Compound; Space group; Method; Remark; Result
NH4FePO4·H2O; No. 7; r2SCAN+U+rVV10; -; "C44 15.1 GPa; C55 20.6 GPa; C66 22.6 GPa; C15 -10.2 GPa; C25 0.5 GPa; C35 -1.2 GPa"
Ca2LaIr; No. 63; r2SCAN+rVV10; -; "C44 12.8 GPa; C55 20.6 GPa; C66 18.3 GPa"
La8As3PS4; R-3m; r2SCAN+rVV10; -; "C11 139 GPa; C12 42.9 GPa; C13 58.9 GPa; C33 115 GPa; C44 64.2 GPa; C14 -23.5 GPa"
Zr8FeRh3; No. 21; DFT-r2SCAN; -; "C11 140 GPa; C12 99.1 GPa; C13 103 GPa; C22 166 GPa; C23 122 GPa; C33 145 GPa"
o-YMnO3; -; r2SCAN+U; -; "C44 82.5 GPa; C55 80.0 GPa; C66 100 GPa"
Sr3Au2P4; C2/m; DFT-r2SCAN; elastically unstable; C46 22.5 GPa
CaCo4(TeO3)4Cl2; No. 15; r2SCAN+U+rVV10; -; C46 -9.3 GPa
Sc6Ir2O; No. 14; DFT-r2SCAN; -; "C44 50.6 GPa; C55 45.2 GPa; C66 36.0 GPa; C15 2.4 GPa; C25 -8.8 GPa; C35 -6.9 GPa"
CrGa; No. 166; DFT-r2SCAN; -; "C11 178 GPa; C12 52.1 GPa; C13 44.2 GPa; C33 167 GPa; C44 53.4 GPa; C14 -10.5 GPa"
Ni5Cu3Zn3; No. 1; DFT-r2SCAN; -; "C44 95.1 GPa; C55 67.5 GPa; C66 65.8 GPa; C14 -11.0 GPa; C15 -21.4 GPa; C16 -25.2 GPa"
V2WP3; No. 26; DFT-r2SCAN; -; "C11 317 GPa; C12 120 GPa; C13 84.6 GPa; C22 340 GPa; C23 114 GPa; C33 277 GPa"
PuB12; Fm-3m; DFT-r2SCAN; -; "C11 472 GPa; C12 100 GPa; C44 257 GPa"
CsGaS2-mC16; -; r2SCAN+rVV10; -; "C11 25.9 GPa; C12 12.3 GPa; C13 15.1 GPa; C22 28.6 GPa; C23 8.2 GPa; C33 61.0 GPa"
MnRh5Ir2; I4/mmm; DFT-r2SCAN; -; "C11 431 GPa; C12 193 GPa; C13 179 GPa; C33 402 GPa; C44 180 GPa; C66 200 GPa"
GePN3; No. 4; DFT-r2SCAN; -; C46 -5.9 GPa
Ti6MnCo5; No. 71; DFT-r2SCAN; -; "C44 86.6 GPa; C55 92.4 GPa; C66 86.2 GPa"
Ru2Zn3Sn2; No. 62; DFT-r2SCAN; -; "C11 248 GPa; C12 81.1 GPa; C13 76.5 GPa; C22 220 GPa; C23 98.0 GPa; C33 201 GPa"
BiMg2IrO8; No. 65; DFT-r2SCAN; -; "C11 290 GPa; C12 35.1 GPa; C13 81.2 GPa; C22 234 GPa; C23 102 GPa; C33 329 GPa"
Mg4RhAgAu2; R-3m; DFT-r2SCAN; -; "C11 165 GPa; C12 70.3 GPa; C13 55.0 GPa; C33 166 GPa; C44 30.6 GPa; C14 -23.9 GPa"
SrSi(PO4)2; C2/m; DFT-r2SCAN; -; "C11 159 GPa; C12 84.7 GPa; C13 30.2 GPa; C22 331 GPa; C23 51.0 GPa; C33 146 GPa"
CaRh2Zn3; P6/mmm; DFT-r2SCAN; -; "C11 137 GPa; C12 70.0 GPa; C13 98.6 GPa; C33 234 GPa; C44 60.5 GPa"
LiFe(SeO3)2; I-42d; r2SCAN+U; -; "C11 116 GPa; C12 20.7 GPa; C13 17.0 GPa; C33 76.2 GPa; C44 23.1 GPa; C66 10.3 GPa"
Ba4SnTe5; No. 79; r2SCAN+rVV10 and r2SCAN; -; "C11 72.8 GPa; C12 17.1 GPa; C13 8.1 GPa; C33 74.9 GPa; C44 9.6 GPa; C66 20.3 GPa"
Pr(SO4)(OH); P21/c; DFT-r2SCAN; -; "C44 33.6 GPa; C55 61.0 GPa; C66 33.6 GPa; C15 -1.8 GPa; C25 5.0 GPa; C35 -6.5 GPa"
Y2WO6; No. 19; DFT-r2SCAN; -; "C44 64.1 GPa; C55 63.6 GPa; C66 70.6 GPa"
Zr2RhAl3; R-3m; DFT-r2SCAN; -; "C11 256 GPa; C12 74.7 GPa; C13 89.3 GPa; C33 276 GPa; C44 91.1 GPa; C14 1.5 GPa"
Sc3VRu4; R-3m; DFT-r2SCAN; -; "C11 278 GPa; C12 120 GPa; C13 135 GPa; C33 263 GPa; C44 97.1 GPa; C14 22.5 GPa"
AgMnOSe; No. 129; DFT-r2SCAN; -; "C11 115 GPa; C12 82.3 GPa; C13 51.1 GPa; C33 89.9 GPa; C44 13.1 GPa; C66 52.5 GPa"
Sr2Co(BO3)2; No. 12; r2SCAN+U; -; "C44 25.0 GPa; C55 33.7 GPa; C66 77.1 GPa; C15 1.5 GPa; C25 0.3 GPa; C35 3.5 GPa"
AgMg2AlS4; No. 121; DFT-r2SCAN; -; "C11 83.1 GPa; C12 55.8 GPa; C13 55.9 GPa; C33 76.1 GPa; C44 30.2 GPa; C66 31.4 GPa"
BaPd2O4; No. 88; DFT-r2SCAN; -; "C11 105 GPa; C12 77.6 GPa; C13 82.4 GPa; C33 250 GPa; C44 34.3 GPa; C66 31.6 GPa"
Rb2Ag2GeS4; No. 15; r2SCAN+rVV10; -; "C44 11.1 GPa; C55 12.5 GPa; C66 11.3 GPa; C15 1.1 GPa; C25 -1.6 GPa; C35 -1.3 GPa"